At the r2SCAN level, Ti2IrAl (P4/mmm) shows a unit cell volume of 61.59 Å³, a number of atoms in the cell of 4 and a volume per atom of 15.40 Å³.
According to r2SCAN, RuIr3 (Cmmm) has a unit cell volume of 112.2 Å³ and a number of atoms in the cell of 8.
At the PBEsol level, Li2YScO4 (P2/c) shows a unit cell volume (Z = 2) of 179.2 Å³.
At the r2SCAN level, Rb2TeBr4I2 (I4/m) shows a volume of the conventional unit cell (18 atoms) of 702.5 Å³.